Crystal & Space group & Case & Functional & Result \\
\hline
tetragonal TlCd$_{2}$AgSe$_{4}$ & No. 121 & - & PET-OMAD-S (machine-learned potential) & lowest optical phonon at the zone centre (negative if imaginary) 39.31 cm⁻¹; mean lattice thermal conductivity at 300 K 3.640 W/(m K); lattice thermal conductivity across the c axis at 300 K 3.601 W/(m K); lattice thermal conductivity along the c axis at 300 K 3.719 W/(m K); mean lattice thermal conductivity at 300 K with a single isotope of each element 3.669 W/(m K) \\
orthorhombic BiNi$_{2}$LaC & No. 63 & - & DFT-r2SCAN & lowest optical phonon at the zone centre (negative if imaginary) 56.99 cm⁻¹ \\
trigonal Al$_{2}$VTi$_{5}$C$_{4}$ & No. 156 & - & DFT-PBEsol & lowest optical phonon at the zone centre (negative if imaginary) 78.76 cm⁻¹; resistivity from phonons at 300 K (in the basal plane) 24.41 μΩ cm; resistivity from phonons at 300 K (along c) 101.4 μΩ cm; electron-phonon coupling constant λ 0.273; electrons' mean free path at 300 K 8.893 nm \\
tetragonal Ru$_{2}$YGeSi & No. 107 & - & PET-OMat-S (machine-learned potential) & lowest optical phonon at the zone centre (negative if imaginary) 121.5 cm⁻¹ \\
trigonal Zn$_{2}$Cd$_{2}$S$_{3}$Te & No. 156 & - & DFT-PBEsol & lowest optical phonon at the zone centre (negative if imaginary) 26.25 cm⁻¹; mean lattice thermal conductivity at 300 K 2.005 W/(m K); lattice thermal conductivity across the c axis at 300 K 2.493 W/(m K); mean lattice thermal conductivity at 300 K with a single isotope of each element 2.047 W/(m K) \\
monoclinic AuRb$_{4}$HCl$_{2}$ & No. 10 & - & DFT-r2SCAN & lowest optical phonon at the zone centre (negative if imaginary) 30.45 cm⁻¹ \\
tetragonal TiNbN & No. 129 & - & DFT-PBEsol & lowest optical phonon at the zone centre (negative if imaginary) 136.7 cm⁻¹ \\
orthorhombic francium cesium iodide (FrCs3I4) & Cmmm & - & DFT-PBEsol & lowest optical phonon at the zone centre (negative if imaginary) 17.79 cm⁻¹; mean electronic relative permittivity 2.895; long-wavelength refractive index (mean over directions) 1.702 \\
rhombohedral CuLuO$_{2}$ & No. 166 & +1% biaxial strain in the (10-10) plane & MACE-MPA-0 (machine-learned potential) & lowest optical phonon at the zone centre (negative if imaginary) 104.1 cm⁻¹ \\
rhombohedral SnZnS$_{3}$ & No. 148 & - & rVV10 & lowest optical phonon at the zone centre (negative if imaginary) 61.66 cm⁻¹ \\
orthorhombic AlBAsSb & No. 25 & +0.5% biaxial strain in the (001) plane & DFT-r2SCAN & lowest optical phonon at the zone centre (negative if imaginary) 89.38 cm⁻¹; mean lattice thermal conductivity at 300 K 48.73 W/(m K); mean lattice thermal conductivity at 300 K with a single isotope of each element 50.91 W/(m K) \\
orthorhombic MoLuN$_{3}$ & No. 40 & - & DFT-PBEsol & lowest optical phonon at the zone centre (negative if imaginary) 72.44 cm⁻¹; mean electronic relative permittivity 9.037; mean lattice thermal conductivity at 300 K 5.163 W/(m K); mean lattice thermal conductivity at 300 K with a single isotope of each element 5.191 W/(m K); long-wavelength refractive index (mean over directions) 3.006 \\